DFT results

Crystal, Symmetry, Theory, Result
C₁₈H₂₆CuN₄O₈S₂, No. 2, r²SCAN+rVV10, C 2p electron count per atom (filled states) 2.8; centre of gravity of the occupied C 2p states with respect to the top of the valence band -5.41 eV; O 2p electron count per atom (filled states) 4.8; centre of gravity of the occupied O 2p states with respect to the top of the valence band -3.76 eV; S 3p electron count per atom (filled states) 1.5; centre of gravity of the occupied S 3p states with respect to the top of the valence band -7.11 eV
SrSO4, I41/a, r2SCAN, S 3p electron count per atom (filled states) 1.2; centre of gravity of the occupied S 3p states with respect to the top of the valence band -6.11 eV; O 2p electron count per atom (filled states) 5.0; centre of gravity of the occupied O 2p states with respect to the top of the valence band -2.77 eV